Computed values

orthorhombic Ca2PtO4 (space group Cmmm) by r2SCAN + spin-orbit coupling -> undoped electrical conductivity over relaxation time along the a axis at 900 K 0.00021 ×10¹⁸ per Ω m s, conductivity-to-relaxation-time ratio (undoped, b direction, 900 K) 0.00022 ×10¹⁸ per Ω m s, undoped electrical conductivity over relaxation time along the c axis at 900 K 0.00047 ×10¹⁸ per Ω m s